- C8H16CuN8Pt (P-1): r2SCAN+rVV10 net moment per formula unit 1.00 μB